Simulation summary

Ba2SrFeSn2O9 [P3m1]; MS-PBEl (remark: doubtful: it includes the strain energy of another functional's geometry); mixing energy relative to Sr₃FeSn₂O₉ and Ba₃FeSn₂O₉ in the P3̄m1 structure -1.685 meV/atom